DFT results

r²SCAN+rVV10 with HSE06 band edges predicts that the Sb$_\text{Ge}$ defect in germanium(IV) selenide [Fdd2] (site 16b, x/a = 0.12, y/b = 0.14, z/c = -0.02) has a zero-phonon energy for electron capture at a centre of charge +1 of 1.27 eV, a relaxation energy E$_{rel}$ (electron capture, initial charge +1) of 0.56 eV, an average phonon energy for electron capture in charge state +1 of 16 meV, a classical activation energy for non-radiative electron capture by a centre of charge +1 of 0.23 eV, a free-to-bound emission peak (radiative electron capture, initial q = +1) of 0.71 eV and a FWHM at 300 K of the luminescence from electron capture by a centre of charge +1 of 0.41 eV. DD-RSH-CAM predicts that the Ca$_\text{C}$ defect in 4H-carborundum [P6$_3$mc] (2b position, fractional coordinates 1/3, 2/3, 0.44) has a zero-phonon energy for electron capture at a centre of charge +3 of 2.22 eV and an average phonon energy for electron capture in charge state +3 of 90 meV.